{"compound": "YNi2Al5", "space_group": "Immm", "method": "r2SCAN", "EFG tensor eigenvalue Vzz for Y [×10²¹ V/m²]": 8.55, "Y quadrupolar asymmetry parameter ηQ": 0.06, "EFG tensor eigenvalue Vzz for Ni [×10²¹ V/m²]": 1.53, "Ni quadrupolar asymmetry parameter ηQ": 0.16, "size of the Ni NMR quadrupolar coupling CQ [MHz]": 6.00, "highest Ni NQR frequency [MHz]": 3.01}
{"compound": "SrSc4O6", "space_group": "Cmcm", "method": "r2SCAN", "EFG tensor eigenvalue Vzz for Sr [×10²¹ V/m²]": 4.56, "Sr quadrupolar asymmetry parameter ηQ": 0.90, "size of the Sr NMR quadrupolar coupling CQ [MHz]": 33.6, "highest Sr NQR frequency [MHz]": 5.22}
{"compound": "Au3Sn2Bi", "space_group": "P2_1/m, No. 11", "method": "r2SCAN", "EFG tensor eigenvalue Vzz for Bi [×10²¹ V/m²]": -6.19, "Bi quadrupolar asymmetry parameter ηQ": 0.56, "size of the Bi NMR quadrupolar coupling CQ [MHz]": 63.2, "highest Bi NQR frequency [MHz]": 10.3}
{"compound": "YZrSb", "space_group": "P4/nmm", "method": "r2SCAN+rVV10", "EFG tensor eigenvalue Vzz for Sb [×10²¹ V/m²]": -0.10, "Sb quadrupolar asymmetry parameter ηQ": 0.00, "size of the Sb NMR quadrupolar coupling CQ [MHz]": 1.33, "highest Sb NQR frequency [MHz]": 0.398}